{"formula": "Rb3U3SnSe8", "sg": "R-3m", "xc": "r²SCAN+rVV10", "formation enthalpy [eV atom⁻¹]": -1.44}
{"formula": "Ba1 O6 Ta1 U1", "sg": "P-31c, no. 163", "xc": "r²SCAN+U", "formation enthalpy [eV atom⁻¹]": -3.42}
{"formula": "Al1 Pd1 Ru1 Ti1", "sg": "P4mm, no. 99", "xc": "r2SCAN meta-GGA", "formation enthalpy [eV atom⁻¹]": -0.81}
{"formula": "MoRhPt", "sg": "I4mm", "xc": "r2SCAN meta-GGA", "formation enthalpy [eV atom⁻¹]": -0.28}
{"formula": "In4 Ni1 Pr1", "sg": "Cmcm, no. 63", "xc": "r2SCAN meta-GGA", "formation enthalpy [eV atom⁻¹]": -0.47}
{"formula": "Ba1 Hg1 In1 Pd1", "sg": "R3m, no. 160", "xc": "DFT (PBEsol)", "formation enthalpy [eV atom⁻¹]": -0.47}
{"formula": "As1 Ca8 Sb5", "sg": "I-4, no. 82", "xc": "r²SCAN+rVV10", "formation enthalpy [eV atom⁻¹]": -1.20}
{"formula": "infinite-layer SrCuO2", "sg": "P4/mmm", "xc": "DFT-LDA", "formation enthalpy [eV atom⁻¹]": -2.04}
{"formula": "C19H12F6O", "sg": "Pc, no. 7", "xc": "r²SCAN+rVV10", "formation enthalpy [eV atom⁻¹]": -0.40}
{"formula": "C4 Ti1 V5", "sg": "P4/m, no. 83", "xc": "r2SCAN meta-GGA", "formation enthalpy [eV atom⁻¹]": -0.46}
{"formula": "I4 Si1", "sg": "Pa-3, no. 205", "lab value": "formation enthalpy -45.3 kcal/mol (298 K)", "xc": "BEEF-vdW", "formation enthalpy [eV atom⁻¹]": -0.38}
{"formula": "Ge0.625V0.375S", "sg": "Pnma, no. 62", "case": "chemically disordered alloy", "xc": "r²SCAN+rVV10", "formation enthalpy [eV atom⁻¹]": -0.52}